Simulation summary

DFT (r2SCAN) gives HfNb<sub>2</sub>Co<sub>9</sub> intermetallic (space group R-3m) an energy above hull of 53 meV/atom, a cohesive energy of 5.22 eV/atom, a states at Fermi level of 1.10 per eV per atom, an unenhanced Sommerfeld coefficient of 31.1 mJ/(mol K²), a density of 9.68 g/cm³ and a formation energy with spin-orbit coupling of -0.076 eV/atom.
r2SCAN+rVV10 predicts that Ca5In4Sb5 (space group P4nc) has an energy above hull of 88 meV/atom, a cohesive energy of 3.30 eV/atom, a states at Fermi level of 0.60 per eV per atom, an unenhanced Sommerfeld coefficient of 19.7 mJ/(mol K²), a density of 5.18 g/cm³ and a formation energy with spin-orbit coupling of -0.759 eV/atom.
DFT (r2SCAN) predicts that VCoNiIr intermetallic (space group Pmmm) has an energy above hull of 21 meV/atom, a cohesive energy of 5.59 eV/atom, a states at Fermi level of 0.46 per eV per atom, an unenhanced Sommerfeld coefficient of 4.32 mJ/(mol K²), a density of 12.45 g/cm³ and a formation energy with spin-orbit coupling of -0.300 eV/atom.
DFT (r2SCAN) predicts that Pt<sub>14</sub>CuGa intermetallic (space group Amm2) has an energy above hull of 52 meV/atom, a cohesive energy of 5.50 eV/atom, a states at Fermi level of 1.29 per eV per atom, an unenhanced Sommerfeld coefficient of 48.6 mJ/(mol K²), a density of 19.76 g/cm³ and a formation energy with spin-orbit coupling of -0.104 eV/atom.
DFT (r2SCAN) predicts that FeNi<sub>2</sub> intermetallic (space group C2/m) has an energy above hull of 72 meV/atom, a cohesive energy of 4.71 eV/atom, a states at Fermi level of 0.77 per eV per atom, an unenhanced Sommerfeld coefficient of 5.46 mJ/(mol K²) and a density of 8.72 g/cm³. In the lab, FeNi2 (awaruite, Pm-3m) shows a density of 8.1 g/cm³ (natural mineral, specific gravity, minor Co, S and SiO2).
DFT (r2SCAN) predicts that Zr<sub>3</sub>Pd<sub>4</sub>Zn<sub>2</sub> intermetallic (space group C2/m) has an energy above hull of 69 meV/atom, a cohesive energy of 4.65 eV/atom, a states at Fermi level of 0.64 per eV per atom, an unenhanced Sommerfeld coefficient of 13.50 mJ/(mol K²) and a density of 8.82 g/cm³.
DFT (r2SCAN) predicts that FePd<sub>6</sub>Cu intermetallic (space group P4/mmm) has an energy above hull of 25 meV/atom, a cohesive energy of 4.25 eV/atom, a states at Fermi level of 0.85 per eV per atom, an unenhanced Sommerfeld coefficient of 16.08 mJ/(mol K²) and a density of 11.03 g/cm³.
DFT (r2SCAN) predicts that Y<sub>3</sub>NiIr<sub>2</sub>Al<sub>3</sub> intermetallic (space group P-62m) has an energy above hull of 39 meV/atom, a cohesive energy of 5.51 eV/atom, a states at Fermi level of 0.58 per eV per atom, an unenhanced Sommerfeld coefficient of 12.33 mJ/(mol K²), a density of 7.85 g/cm³ and a formation energy with spin-orbit coupling of -0.834 eV/atom.